Calculated properties

When the Zn-Cu compound ZnCu7 (space group Fm-3m) is calculated with r2SCAN, the volume of the unit cell is 373.4 Å³ and the number of formula units Z is 4.

When ordered Hf0.5Zr0.5N (space group P-6m2) is calculated with PBE, the volume of the conventional unit cell (12 atoms) is 143.2 Å³.

We ran PBE on ordered Rb2S0.5Te0.5 (space group R-3m) and found that its volume of the conventional unit cell (hexagonal axes) is 834.5 Å³ and its number of atoms in the cell is 18.

When KSc8Co6Te2 (potassium scandium cobalt telluride) (space group P4/mmm) is calculated with r2SCAN, the cell volume (17 atoms) is 347.5 Å³.

We ran r2SCAN on Tl2PdSe2 (space group Immm) and found that its volume of the unit cell is 267.0 Å³, its number of formula units Z is 2 and its volume per atom is 26.70 Å³.

We ran MACE-MPA-0 (machine-learned potential) on the Zr-Mn compound Zr4Mn (space group I4/m) and found that its conventional cell volume is 204.6 Å³ and its number of atoms in the cell is 10.

We ran PBEsol on CdZnTe2 (space group R3m) and found that its conventional cell volume (hexagonal axes, 12 atoms) is 369.0 Å³ and its volume per atom is 30.75 Å³.

When Nb2O5 (niobium oxide) (space group Pmmn) is calculated with MACE-MPA-0+D3(BJ) (machine-learned potential), the unit-cell volume (14 atoms) is 202.9 Å³.